cubic BAs by PBE+D4 -> CBM effective mass 0.29 m_0
PdCoCs2F6 (space group P4/mmm) by r²SCAN+U fit to orders, Monte Carlo -> Néel temperature T_N from a fit to the energies of magnetic orderings 536 K
ZrHfGe (space group I4/mmm) by r²SCAN -> atomic volume 19.7 A^3/atom
KMnVO4 (space group Cmcm) by r²SCAN+U -> largest atomic magnetic moment 4.12 Bohr magnetons, magnetization 0.00 T, E(lowest non-FM order) − E(FM) -5 meV per magnetic atom
Ca3AsCl3 (space group Pm-3m) by r²SCAN+rVV10 -> atomic volume 26.7 A^3/atom
HgTl2O2 (space group P-3m1) by r²SCAN+rVV10 -> ρ_calc 9.57 g/cm^3, ΔE vs. competing phases 40 meV per atom, E_coh 2.83 eV atom⁻¹
Au on 1-plane MgS on InP(110) by r²SCAN -> electron barrier height 1.04 eV
Ba3TeO4Br2 (space group Amm2) by an optimally tuned hybrid with spin-orbit coupling -> calculated energy band gap 5.23 eV
CdPbS2 (space group R-3m) by r²SCAN -> atomic volume 23.4 A^3/atom
IrK2Se6 (space group R-3) by r²SCAN+rVV10 -> solar absorptance of a flat surface 73 %, negative of the ratio of the real to the imaginary part of the permittivity at 633 nm 0.00, reflectivity at 633 nm 27 %, daylight transmittance at a film thickness of 200 nm 2 %, reflectance contrast between polarisations at 633 nm 3 points
K2PtP2 (space group Cmcm) by r²SCAN+rVV10 -> atomic volume 25.7 A^3/atom
AlNiLu (space group P-62m) by r²SCAN -> ρ_calc 8.49 g/cm^3, ΔE vs. competing phases 11 meV per atom, E_coh 4.82 eV atom⁻¹, DOS at the Fermi level 0.66 per eV per atom
Ga2MgTe2Se2 (space group P1) by r²SCAN -> ρ_calc 4.70 g/cm^3, ΔE vs. competing phases 32 meV per atom, E_coh 3.18 eV atom⁻¹
Li6PCl3 (space group P3m1) by r²SCAN -> ρ_calc 1.58 g/cm^3, ΔE vs. competing phases 45 meV per atom, E_coh 3.19 eV atom⁻¹
MgP2N4 (space group I-4) by r²SCAN -> ρ_calc 3.13 g/cm^3, ΔE vs. competing phases -75 meV per atom, E_coh 4.80 eV atom⁻¹
B2 BeCo by r²SCAN -> ρ_calc 6.62 g/cm^3, E_coh 4.44 eV atom⁻¹, DOS at the Fermi level 0.848 per eV per atom [experimental value: density = 6.307 g/cm³ (X-ray density)]